Mg5OSe4 (Immm); MACE-MPA-0 (machine-learned potential); unit cell volume: 371.7 Å³; number of atoms in the cell: 20
AgSTl (Pnma); GGA-PBEsol; unit cell volume: 275.4 Å³; number of atoms in the cell: 12; volume per atom: 22.95 Å³
HfWZr2Si4 (Pm); PET-OMat-S (machine-learned potential); unit cell volume (Z = 1): 132.7 Å³
Ru4Zn3 (I4/mmm); r²SCAN; unit cell volume (14 atoms): 189.7 Å³
As4BeMgSi2 (I-4); MN15; unit cell volume: 334.0 Å³; number of formula units Z: 2
Ni3Ru4 (C2/m); GGA-PBEsol; unit cell volume (Z = 2): 170.1 Å³
c-boron monophosphide; r2SCAN+D4; unit cell volume: 92.40 Å³; number of formula units Z: 4
AsBaCdF (P4/nmm); PET-MAD-S 1.6 (machine-learned potential); unit cell volume (8 atoms): 187.6 Å³
dysprosium monoantimonide (Fm-3m); r2SCAN+rVV10; unit cell volume: 234.2 Å³; number of formula units Z: 4
BaGa2GeO6 (R-3); GGA-PBEsol; unit cell volume (hexagonal axes, Z = 3): 413.5 Å³
CdSe2Zn (P-4m2); LDA; unit cell volume: 89.64 Å³; number of formula units Z: 1
CdHgSSe (Pmn21); Stillinger-Weber (force field); unit cell volume: 210.9 Å³; number of atoms in the cell: 8